First-principles data

[r2SCAN+U] CrFe3O24P6Sn2 (space group R3): 15 component of the elastic stiffness tensor in Voigt notation = 3.4 GPa